Crystal  Space group  System  Method  Result
Pd1 Pt6 Ti1  P4/mmm, No. 123  at 5 GPa  EAM (force field)  lowest ω_opt(Γ) (< 0 if imaginary) 70.44 cm⁻¹
Al2 Co2 Cu1  R3̄m, No. 166  Ga_Co, on 1 of 14 sublattice sites  DFT-PBEsol  density of electronic states g(E) within roughly 0.4 eV on either side of the Fermi level 0.942 states/eV per atom; spin polarization around the Fermi energy -30.81 %; maximum local spin moment 0.985 Bohr magnetons
PtCuGa4  P4/mmm  -  Meep, on r2SCAN  polarization extinction ratio (PER) of the wire grid at 248 nm 17.6 dB; wire-grid polarizer transmittance at 248 nm 43 %
L12 TiPt3  Pm-3m  at 8 GPa  HISS+SOC  density of electronic states g(E) within roughly 0.2 eV on either side of the Fermi level 0.196 states/eV per atom; mean Fermi velocity ⟨vF⟩ 3.617 10⁵ m/s
Al1 Cr2 N1  P6₃/mmc, No. 194  -  DFT-HSE06  theoretical band-gap energy 0.00 eV
Ca1 Mg30 Ni1 O32  P4/mmm, No. 123  -  r2SCAN+U shifted to the HSE06 gap  photon energy at which the direct absorption coefficient reaches 1 μm⁻¹ 6.19 eV; theoretical absorption threshold measured from the band-gap energy 0.87 eV; photon energy at which the direct absorption coefficient reaches 10 μm⁻¹ 6.96 eV; optical absorption coefficient for vertical transitions at a wavelength of 589 nm 0.00 per μm; ideal solar conversion efficiency of a 0.5 micron thick PV cell without phonon-assisted absorption 0.0 %
As4 Be1 Cd1 Ge2  I4̄, No. 82  uniaxial strain ε = -2% along [001]  DFT-r2SCAN  theoretical minimum direct band gap 0.810 eV
Mg4 Sc1 Sr1  F4̄3m, No. 216  -  DFT-HSE06  lowest ω_opt(Γ) (< 0 if imaginary) 118.4 cm⁻¹
Ba1 F7 Ga1 Zn1  P2₁/c, No. 14  -  DFT-r2SCAN  hole effective mass perpendicular to the bc plane 44 m_0
Fe1 Ir1 O5 Sr1  P1̄, No. 2  -  r2SCAN+U  magnetization M 0.00 μ_B/atom
La4 N2 Se3  C2/c, No. 15  small hole polaron  r2SCAN+rVV10  polaron self-trapping energy 0.17 eV; level energy relative to the VBM (E − E_VBM) 0.46 eV; distortion energy E_dist 0.29 eV
Bi1 Ge1 La2 Pd2  P6̄m2, No. 187  -  DFT-r2SCAN  imaginary dielectric function ε2 (interband only) at 3 eV 11; imaginary dielectric function ε2 (interband only) at 5 eV 7.8